Calculated properties

## B4Fe2PtRh in No. 6
PBEsol results
unit cell volume: 71.19 Å³
number of formula units Z: 1

## CoIrNi2 in No. 123
PBEsol results
unit cell volume (4 atoms): 45.89 Å³
volume per atom: 11.47 Å³

## Al2As2GaP in No. 44
PBE+D3(BJ) results
unit cell volume: 264.7 Å³
number of atoms in the cell: 12
volume per atom: 22.06 Å³

## AsGaIn2PSb in No. 1
HSE06 results
unit cell volume (6 atoms): 165.1 Å³
volume per atom: 27.51 Å³

## NiTeTh2 in No. 62
PBE results
unit cell volume (Z = 4): 412.0 Å³
volume per atom: 25.75 Å³

## O8Sb2Zn3 in No. 14
revPBE+D3(BJ) results
unit cell volume (26 atoms): 348.4 Å³
volume per atom: 13.40 Å³

## Au3Mn4RhSb4 in No. 215
LAK results
unit cell volume: 267.7 Å³
number of atoms in the cell: 12

## MoTe8TiW2 in No. 25
rVV10 results
unit cell volume: 323.3 Å³
number of formula units Z: 1